Crystal & Space group & Case & Functional & Remark & Result & experiment \\
\hline
Zr$_5$PdIn$_4$ & P4/mmm & - & r²SCAN & - & bulk elastic modulus 106 GPa & - \\
ScTi$_3$O$_6$ & C2/c & - & r2SCAN+U & - & net magnetic moment μ 0.00 μB per atom & - \\
Ba$_3$Al$_2$Ge$_4$ & C2/m & - & r²SCAN & - & CIE 1976 lightness 75; color coordinate a* -1; b* (CIELAB color) -1; CIELAB chroma C* 1 & - \\
CsNaAg$_2$Te$_2$ & C2/m & - & r2SCAN+rVV10 & - & shear modulus 9 GPa; E 24 GPa & - \\
cesium chlorate & R3m & - & r²SCAN & - & shear modulus 10 GPa; E 25 GPa & - \\
AgYTe$_2$ & R3m & - & HSE06 & - & calculated direct band gap 1.574 eV; hole eff. mass (directional harmonic avg.) 0.383 m_0 & - \\
Pm-3m BaZrO3(100) on Fd-3m ZnCr2O4(100) & - & - & r2SCAN+rVV10 & - & d$_{min}$ (film–substrate) 1.88 Å; interfacial dipole -0.186 eV & - \\
SrCa$_7$Mn$_6$Ti$_2$O$_{24}$ & Amm2 & - & r2SCAN+U & - & formation energy -2.76 eV/atom & - \\
L12 HfRh$_3$ & - & - & r²SCAN & metallic, and in good metals electrons carry most of the heat & bulk-to-shear modulus ratio 1.91; speed of sound (longitudinal) 5.50 km s⁻¹; transverse sound velocity 3.05 km s⁻¹; v$_m$ 3.40 km s⁻¹; Debye temperature (Θ$_D$) 411 K; minimal lattice thermal conductivity (k$_{min}$) 1.1 W/mK & Debye temperature 400 K (calorimetric, annealed 3 h at 1700 C) \\
FeAlSi & I4mm & - & r2SCAN+DMFT at 600 K with a fixed double counting & - & paramagnetic-state power factor at 600 K from dynamical mean-field theory 23.0 μW/(cm K²) & - \\
NaLiSiF6 & P312 & at 300 K & r²SCAN & - & single-grain lattice thermal conductivity κ$_l$ (a axis, 100 nm grain) 2.5 W/mK; single-grain lattice thermal conductivity κ$_l$ (b axis, 100 nm grain) 2.5 W/mK; lattice thermal conductivity κ$_L$ of an individual 100 nm crystallite along the c axis 1.6 W/mK & - \\
I-42m Zr3GeO8(001) on Fm-3m TaN(100) & - & - & r2SCAN+rVV10 & an idealized interface; this method failed its lab check & inverse areal capacitance of the interface with ions free to relax 0.0 m²/F; EOT increase with ions allowed to relax 0.0 Å & - \\
Ag$_2$HgSiS$_4$ & I-42m & - & r²SCAN & - & Raman shift of the strongest line 272 cm⁻¹; percentage contribution of the strongest mode to the total integrated Raman intensity 39; Raman efficiency of the strongest peak 3400 ×10⁻⁹ per cm per sr; Raman scattering efficiency dS/dΩ summed over all modes 8700 ×10⁻⁹ per cm per sr; directionally averaged high-frequency permittivity 6.87 & - \\
LaRhGa$_4$Si$_2$ & P4/mmm & in the LaRhAl$_4$Si$_2$ lattice & GGA-PBEsol & - & electronic density of states near the Fermi level (within about 0.2 eV) 0.308 states/eV per atom; VRH shear modulus G 35.17 GPa; Young's modulus (Voigt–Reuss–Hill average) 94.74 GPa; single-crystal elastic constant C11 145.8 GPa; single-crystal elastic constant C12 87.98 GPa; single-crystal elastic constant C13 78.87 GPa & - \\
Bi$_{12}$GeO$_{20}$(100)/BeO(11-20) & - & - & r2SCAN+rVV10 & - & d$_{min}$ (film–substrate) 1.63 Å & - \\
WSi$_2$N$_4$/MoSe$_2$ heterobilayer & - & - & r2SCAN+rVV10 with HSE06 band edges & this method failed a lab check: barrier for holes & valence band discontinuity ΔE$_v$ (positive if higher in MoSe$_2$) 0.104 eV & - \\
D019 yttrium trialuminide & P6$_3$/mmc & - & r²SCAN & - & room-temperature resistivity 15.0 μΩ cm & - \\
Ba3SiS5 & Pnma & at 300 K & r2SCAN+rVV10 & - & lattice heat conductivity 1.2 W/mK; lattice thermal conductivity κ$_{pure}$ of isotopically pure material 1.2 W/mK; lattice thermal conductivity at a crystallite size of 100 nm 0.86 W/mK; phonon thermal diffusivity D$_{ph}$ 0.82 mm²/s; heat capacity at constant volume (C$_v$) 1.40 MJ/(m³ K); heat-capacity-weighted anharmonic phonon linewidth as a percentage of frequency 3.0 & - \\
LiCl(100)/AgTcO$_4$(001) interface & - & - & r2SCAN+rVV10 with HSE06 band edges & - & valence band discontinuity ΔE$_v$ (positive if higher in LiCl) -0.209 eV; conduction band discontinuity ΔE$_c$ (positive if higher in LiCl) 5.17 eV & - \\
Sc2Pd2Au & P4/mbm & - & r²SCAN & - & calculated band gap 0.00 eV & - \\
Pt2SbAs & P3m1 & - & r²SCAN & - & reflection dip wavelength λ$_{dip}$ 690 nm; dip reflectance 57 % & - \\
c-indium(III) oxide & - & interstitial potassium atom & HSE06 & - & ε(+/0) − E$_v$ 2.57 eV; donor ionization energy (+/0) 0.03 eV & - \\
Cl in an interfacial interstitial site of the Ge-on-Si(001) heterostructure & - & impurity sheet density 1.69×10¹⁴ cm⁻² & HSE06 & another sort of site may lie lower & relative energy of an interstitial in bulk silicon (main interface site as zero) 0.03 eV; E(interstitial at interface) − E(main interface site) 0.00 eV; relative energy of an interstitial in bulk germanium (main interface site as zero) 0.93 eV & - \\
Mg$_2$Y$_3$In & P-3m1 & - & HSE06 & without LO-TO splitting & highest optical phonon frequency at Γ 231 cm⁻¹ & - \\